Calculated properties

We ran Boltzmann equation in r2SCAN+U on SrNiO₂ (Cmcm, no. 63) and found that its r2SCAN BTE lattice thermal conductivity at 300 K, averaged over x, y and z is 5.66 W/m-K.

We ran Boltzmann equation in r2SCAN+rVV10 on rubidium monophosphide (P2₁2₁2₁, no. 19) (temperature: 300) and found that its r2SCAN BTE lattice thermal conductivity at 300 K, averaged over x, y and z is 0.79 W/m-K.

When Au₃NbTe₄ (P4̄3m, no. 215) (temperature: 300) is calculated with Boltzmann equation in r2SCAN, the r2SCAN BTE lattice thermal conductivity at 300 K, averaged over x, y and z is 2.54 W/m-K, the 300 K lattice thermal conductivity (LTC) in the lowest-κ direction from r2SCAN Boltzmann transport calculations is 2.54 W/m-K, the κ_ph anisotropy ratio (max/min, 300 K, r2SCAN-BTE) is 1.00, the mean fractional phonon linewidth at T = 300 K from r²SCAN Boltzmann transport calculations is 3.1 % and the r2SCAN BTE coherent share of κ_lat at 300 K is 2 %.

When lithium zinc antimonide (F4̄3m, no. 216) (temperature: 300, grain: 50) is calculated with Boltzmann equation in r2SCAN, the r2SCAN BTE lattice thermal conductivity at 300 K, averaged over x, y and z is 4.54 W/m-K and the r2SCAN lattice thermal conductivity at 300 K for a grain size of 50 nm is 3.1 W/m-K.